Computed values

* rhombohedral Fe4GaRu8Si3 (space group #166): r2SCAN meta-GGA volume of the unit cell (hexagonal axes) 613.4 Å³, number of atoms in the cell 48
* Al3In5 (space group Amm2): r2SCAN meta-GGA unit cell volume 364.5 Å³, number of atoms in the cell 16
* orthorhombic GeNiV (space group #62): r2SCAN+rVV10 cell volume V (Z = 4) 152.3 Å³
* La4Y26HgN30 (space group I4/mmm): r2SCAN meta-GGA volume of the unit cell 1895 Å³, number of formula units Z 2
* SrGe2 (space group P-3m1): DFT (PBE) volume of the unit cell (3 atoms) 78.00 Å³
* tetragonal PbS6SnTi2 (space group #123): DFT (PBE) volume of the conventional unit cell 215.9 Å³, number of formula units Z 1
* BaCaSb (space group P4/nmm): r2SCAN meta-GGA conventional cell volume 223.6 Å³, number of formula units Z 2, volume per atom 37.26 Å³
* GaAlN2 (space group P4/mmm): DFT (PBEsol) unit cell volume (4 atoms) 35.50 Å³
* tetragonal In4N5Sc (space group #119): DFT (PBEsol) unit cell volume 304.9 Å³, number of formula units Z 2, volume per atom 15.24 Å³
* trigonal CsFeMo2O8 (space group #147): r2SCAN+U cell volume (Z = 1) 220.8 Å³
* hexagonal NTi (space group #194): CHGNet 0.3.0 (machine-learned potential) unit cell volume (8 atoms) 78.45 Å³
* Hg2Cd2S2TeSe (space group P4/mmm): HSE06 hybrid DFT cell volume (8 atoms) 186.7 Å³
* monoclinic InS2Sb3Te4 (space group #6): HSE06+D3 volume of the unit cell (Z = 1) 302.1 Å³
* monoclinic AgInSn2Te4 (space group #10): r2SCAN meta-GGA unit cell volume 236.0 Å³, number of formula units Z 1
* orthorhombic AsCTi3 (space group #63): r2SCAN meta-GGA volume of the conventional unit cell 273.6 Å³, number of formula units Z 4
* K6H4IBr (space group C2/m): r2SCAN meta-GGA cell volume V 690.2 Å³, number of atoms in the cell 24, volume per atom 28.76 Å³
* SrAgPb (space group P-62m): r2SCAN+SOC unit-cell volume 253.8 Å³, number of formula units Z 3, volume per atom 28.20 Å³
* orthorhombic MoN2Y (space group #62): r2SCAN meta-GGA unit cell volume (16 atoms) 191.8 Å³
* La6O8(O2) (space group C2/m): r2SCAN meta-GGA conventional cell volume (32 atoms) 522.2 Å³
* monoclinic Cu2GeSTe3Zn (space group #8): r2SCANh cell volume V 395.7 Å³, number of formula units Z 2
* GaAlSb2 (space group P-4m2): DFT-LDA volume of the conventional unit cell 113.3 Å³, number of formula units Z 1
* V3In (space group Pm-3n): BEEF-vdW volume of the conventional unit cell 123.4 Å³, number of formula units Z 2
* Cs2LiIr(CN)6 (space group Fm-3m): r2SCAN+rVV10 cell volume 1202 Å³, number of formula units Z 4
* monoclinic KNaRb2S6 (space group #8): revTPSS volume of the unit cell 559.3 Å³, number of formula units Z 2
* tetragonal Ag2MgSiTe4 (space group #121): r2SCANh volume of the conventional unit cell (16 atoms) 499.2 Å³, volume per atom 31.20 Å³
* rhombohedral Ag2I6Ir (space group #148): r2SCAN+D3(BJ) cell volume V (hexagonal axes) 865.2 Å³, number of formula units Z 3
* Sn3SSe5 (space group P3m1): SevenNet-0+D3(BJ) (machine-learned potential) unit cell volume 218.9 Å³, number of formula units Z 1
* tetragonal In3La8Pd2Y4 (space group #139): r2SCAN meta-GGA unit cell volume 1051 Å³, number of atoms in the cell 34
* monoclinic AuBO2 (space group #9): r2SCAN meta-GGA (remark: doubtful: two programs disagree under PBEsol) unit cell volume (16 atoms) 230.2 Å³
* Bi3SbO8 (space group P-1): r2SCAN meta-GGA unit cell volume (Z = 1) 164.3 Å³, volume per atom 13.69 Å³
* perovskite F3KMg: AM05 volume of the conventional unit cell (Z = 1) 65.14 Å³
* rhombohedral C4Zr5 (space group #166): DFT (PBEsol) unit cell volume (hexagonal axes, Z = 3) 382.0 Å³, volume per atom 14.15 Å³